Calculated properties

PBEsol run on ZrPtGe (No. 62) finished: heat of formation = -1.06 eV per atom